| compound | space group | theory | mean ε2 over 800–2500 nm (interband only, no Drude term) |
|---|---|---|---|
| lutetium polonide | No. 225 | r2SCAN+rVV10 | 9.5 |